We ran r2SCAN+U on Sr3Cr2O8 in C2 and found that its n-type DOS effective mass is 9.1 m_e, its effective density of states in the conduction band at 300 K is 6.9e+20 cm⁻³, its spacing of the two lowest conduction bands in the spin channel of the CBM is 0.00 eV, its separation between the spin-up and spin-down conduction band minima is 0.88 eV, its hole mass is 5.0 m_e and its hole density-of-states effective mass is 4.7 m_e.
We ran r2SCAN+rVV10 on NaLi2PuBr8 in P-1 and found that its n-type DOS effective mass is 22 m_e, its effective density of states in the conduction band at 300 K is 2.6e+21 cm⁻³, its spacing of the two lowest conduction bands in the spin channel of the CBM is 0.08 eV, its hole mass is 5.2 m_e, its hole density-of-states effective mass is 5.0 m_e and its effective density of states in the valence band at 300 K is 2.8e+20 cm⁻³.